Simulation summary

compound & space group & system & functional & remark & result \\
\hline
ZrNbRuC(11-20) surface & P-6m2 & 7.8 Å thick film & HSE12s & doubtful: it includes the strain energy of another functional's geometry & surface energy 2.3 J/m² \\
AgBiIn$_4$S$_8$ & R3m & - & r2SCAN with spin–orbit coupling & The undoped crystal's own electrons and holes change the coefficient by 10 μV/K or more up to 10¹⁸ per cm³ at 300 K, up to 10¹⁹ at 600 K and up to 10²⁰ at 900 K, and the second set's often at heavier doping and lower temperature too. Those values, of which some even have their sign reversed, hang on the gap, and on giving electrons and holes the same relaxation time. r2SCAN usually makes a gap too narrow. HSE06 gives these bands a gap of 0.66 eV & undoped conductivity over relaxation time (300 K) 0.0069 ×10¹⁸ per Ω m s; undoped conductivity over relaxation time (600 K) 0.39 ×10¹⁸ per Ω m s; undoped conductivity over relaxation time (900 K) 1.7 ×10¹⁸ per Ω m s \\
Rb$_2$GeF$_6$ (rubidium hexafluorogermanate) & I-42m & - & DD-RSH-CAM with spin-orbit coupling & - & calculated excess of the least direct gap over the band gap by DD-RSH-CAM 0.00 eV \\
VCr3Ga2C2 & P3m1 & - & r²SCAN & - & states at the Fermi level per eV per atom of its element (V 3d) 1.11; states at the Fermi level per eV per atom of its element (Cr 3d) 0.98; states at the Fermi level per eV per atom of its element (Ga 4s) 0.035; states at the Fermi level per eV per atom of its element (Ga 4p) 0.12; states at the Fermi level per eV per atom of its element (C 2p) 0.097 \\
Mn$_7$(PO$_4$)$_6$ & P-1 & - & r2SCAN+U & - & volume 12 Å³ per atom \\
Cu$_2$TiSe$_3$ & C2/m & $\mathrm{V_{Ti}}$, at the chemical potential limit most favorable to the defect & r2SCAN with HSE06 band edges & further charges may be stable & formation energy with Fermi level at valence band top (charge +1) 2.84 eV; formation energy with Fermi level at valence band top (charge 0) 2.25 eV; formation energy with Fermi level at valence band top (charge -1) 2.28 eV; formation energy with Fermi level at valence band top (charge -2) 2.38 eV; formation energy with Fermi level at valence band top (charge -3) 3.46 eV \\
YPd4CuGa2 & R-3m & - & r²SCAN & - & permittivity at 633 nm (ε1) -7.3; permittivity at 633 nm (ε2) 11 \\
In$_3$PAsSb & Cm & - & r²SCAN & - & lowest optical phonon at the zone centre (negative if imaginary) 32.82 cm⁻¹ \\
Hf2Ta2C3 & I4/mmm & - & HSE06 & - & density of states within about 0.2 eV of the Fermi level 0.432 states/eV per atom \\
SrYF$_5$ & C2/c & $\mathrm{O_{F}}$, 4e Wyckoff site, (x, y, z) = (0, 0.88, 0.25) & r2SCAN with HSE06 band edges & - & transition level above valence band (0/-1) 4.00 eV; transition level below conduction band (0/-1) 5.49 eV \\
Rb4Ce3HfSe8 & R-3m & - & r2SCAN+rVV10 & - & states at Fermi level with spin-orbit coupling 0.48 per eV per atom \\
LiScIrH$_6$ & F-43m & spin-orbit: if heavy & Eliashberg theory (on r2SCAN's linear response, with PBEsol's spin-orbit correction) & - & superconducting temperature by isotropic Eliashberg theory 6.3 K; superconducting temperature by anisotropic Eliashberg theory in r2SCAN, with any correction for spin-orbit coupling 5.4 K; electron-phonon coupling λ 0.68; logarithmic mean energy of the phonons that couple in r2SCAN, with any correction for spin-orbit coupling 27.8 meV; Sommerfeld coefficient γ in r2SCAN, with any correction for spin-orbit coupling 7.67 mJ/(mol K²); London penetration depth without defects in r2SCAN, with any correction for spin-orbit coupling 91 nm \\
Au$_3$AgIn$_3$Sb$_2$ & I-4m2 & biaxially strained by -3% in the (110) plane, cell otherwise fixed & HSE06 & - & calculated band gap 0.0 eV \\
Mg$_2$Ru$_5$GaP$_2$ & P4/mbm & - & r²SCAN & - & interband ε2 (3 eV) 10; interband ε2 (5 eV) 7.9 \\
LiBa$_4$Ga$_5$Se$_{12}$ & P-42$_1$c & - & B3LYP & - & formation energy -1.4 eV per atom \\
Cr$_{2}$GdK$_{2}$RbO$_{8}$ & C2 & - & r2SCAN+U shifted to the HSE06 gap & - & refractive index at long wavelengths 1.92; electronic permittivity 3.70; refractive index at 589 nm 2.10; birefringence at long wavelengths 0.099; birefringence at 589 nm 0.101; onset of direct absorption at 1 per μm 2.35 eV \\
SrNiPd$_2$In$_4$ & R-3m & - & r²SCAN & - & reflectance (450 nm) 45 %; reflectance (550 nm) 51 %; reflectance (633 nm) 57 %; reflectance (650 nm) 58 % \\
PtGeTe & P2$_1$3 & - & r²SCAN & - & rms displacement along one axis at 298 K (Pt) 0.061 Å; rms displacement along one axis at 298 K (Ge) 0.069 Å; rms displacement along one axis at 298 K (Te) 0.065 Å \\
Ta2Te3 & C2/m & at 600 K & r2SCAN+rVV10 & - & median speed (heat carriers along the worst direction) 1.2 km/s; median lifetime (heat carriers along the worst direction) 38 ps \\
V(SO$_4$)$_2$ (vanadium(IV) sulfate) & P1 & - & r2SCAN+U & - & mean Bader basin volume (V) 7.0 Å³; mean Bader basin volume (S) 3.6 Å³; mean Bader basin volume (O) 15.0 Å³ \\
Mn$_6$Bi$_3$SeS$_2$ & C2/m & - & PBEsol & - & density of states within about 0.4 eV of the Fermi level 0.638 states/eV per atom; spin polarisation near the Fermi level -18.46 %; shear modulus (Hill average) 37.54 GPa; Young's modulus (Hill average) 94.97 GPa; highest zone-centre vibration of the computed cell 330.1 cm⁻¹; largest spin moment on one atom 3.305 μB \\
Hf$_2$PdZn & Fm-3m & - & r²SCAN & - & volume 18 Å³ per atom \\
YCuGa$_2$ & R-3m & - & r²SCAN & - & electrons per atom (filled shells, Ga 4p) 2.4; band centre from the Fermi level (filled shells, Ga 4p) -2.85 eV \\
Sr$_3$Zn$_2$P$_4$ & C2/m & - & r2SCAN with spin–orbit coupling & The undoped crystal's own electrons and holes change the coefficient by 10 μV/K or more up to 10²⁰ per cm³ at 300 K, up to 10²⁰ at 600 K and up to 10²⁰ at 900 K, and the second set's often at heavier doping and lower temperature too. Those values, of which some even have their sign reversed, hang on the overlap, and on giving electrons and holes the same relaxation time. r2SCAN can close a real gap. HSE06 gives these bands a gap of 0.26 eV & undoped Seebeck coefficient (300 K) -5 μV/K; undoped Seebeck coefficient (600 K) -4 μV/K; undoped Seebeck coefficient (900 K) -6 μV/K \\